First-principles data

Crystal & Space group & Method & Remark & Result \\
\hline
tetragonal Y$_{2}$ScAg intermetallic & P4/mmm & r2SCAN+rVV10 & - & volume of the conventional unit cell 105.0 Å³; number of atoms in the cell 4 \\
orthorhombic Sr$_{3}$GeO & Pnma & r2SCAN+rVV10 & - & volume of the conventional unit cell (20 atoms) 508.4 Å³ \\
tetragonal YRu$_{2}$SiP & I4mm & r²SCAN & - & volume of the conventional unit cell (Z = 2) 159.9 Å³; volume per atom 15.99 Å³ \\
cubic titanium bismuth antimonide Ti$_{6}$BiSb & Pm$\bar{3}$ & r²SCAN & - & volume of the conventional unit cell 146.3 Å³; number of formula units Z 1 \\
trigonal diiron silicide & P$\bar{3}$m1 & HISS & doubtful & volume of the conventional unit cell 71.56 Å³; number of atoms in the cell 6 \\
orthorhombic yttrium silver sulfide Y$_{7}$AgS$_{5}$ & Cmcm & r²SCAN & - & volume of the conventional unit cell 1190 Å³; number of atoms in the cell 52; volume per atom 22.89 Å³ \\
trigonal Ga$_{4}$N$_{3}$P & P3m1 & r²SCAN & - & volume of the conventional unit cell 106.6 Å³; number of formula units Z 1; volume per atom 13.32 Å³ \\
orthorhombic lithium superoxide & Pnma & r²SCAN & - & volume of the conventional unit cell 108.4 Å³; number of atoms in the cell 12 \\